Crystal; Space group; System; Functional; Result
WNi; P21/m; -; r²SCAN; "modulus of elasticity in shear 84.9 GPa; E-modulus 231 GPa; Poisson's coefficient ν 0.36; mass density 15.4 g/cm3; K 282 GPa; universal elastic anisotropy index 4.5"
TlMnCrSe3; P21/m; -; r²SCAN; average volume per atom 24.5 Å³ per atom
WFeRuZn; F-43m; -; r²SCAN; "wavelength of the reflectance dip 570 nm; dip reflectivity R_dip 53 %"
ScCo2B2C; I4/mmm; -; r²SCAN; largest sphere-integrated spin magnetisation 0.91 Bohr magnetons
DyNiP; P63/mmc; -; r²SCAN; "elastic constant C11 256 GPa; elastic constant C12 107 GPa; elastic constant C13 91.8 GPa; elastic constant C33 161 GPa; elastic constant C44 73.5 GPa"
β-SrAl2O4; P63; at 300 K; r²SCAN; "κ_lat (a axis) 1.4 W m⁻¹ K⁻¹; b-axis lattice thermal conductivity 1.4 W m⁻¹ K⁻¹; lattice thermal conductivity along [001] 2.0 W m⁻¹ K⁻¹"
Zn2CoO4; P4122; at 600 K; r2SCAN+U; "phonon frequency below which 50% of the heat is carried 56 cm⁻¹; phonon frequency below which 90% of the heat is carried 100 cm⁻¹"
Cd5Hg3S8; P3m1; -2% biaxial strain in the (0001) plane; Stillinger-Weber (force field); lowest q = 0 optical phonon frequency ν_opt (minus sign if imaginary) 26.63 cm⁻¹
V3SiN; Cmcm; -; r²SCAN; average volume per atom 11.2 Å³ per atom
Hf2ZnN; R-3m; -; r²SCAN; average volume per atom 15.4 Å³ per atom
AgPN2; I-42d; at 300 K; r²SCAN; "frequency at 50% cumulative lattice thermal conductivity for 100 nm grains 229 cm⁻¹; frequency at 90% cumulative lattice thermal conductivity for 100 nm grains 448 cm⁻¹"
CeSi3N5; P212121; -; r²SCAN; "energy above the convex hull 0.0 meV per atom; cohesive energy 6.11 eV per atom; mass density 4.63 g/cm3"
La5Au2Ge2; Cmce; -; r²SCAN; "average Bader volume of La 24.7 Å³; average Bader volume of Au 37.0 Å³; average Bader volume of Ge 31.5 Å³"
InAl3Ga2N6; Cm; -3% biaxial strain in the (001) plane; LDA; computed minimum vertical band gap 2.562 eV
Ni2GaS4; Fd-3m; -; PBEsol+DMFT; "maximum long-time d-shell magnetic moment in the paramagnetic phase 0.516 Bohr magnetons; highest instantaneous on-site magnetic moment of the d electrons 1.196 Bohr magnetons; quasiparticle mass renormalization 1.887"
SrCuAl3; I4mm; -; r²SCAN; "average Bader volume of Sr 18.7 Å³; average Bader volume of Cu 26.2 Å³; average Bader volume of Al 18.8 Å³"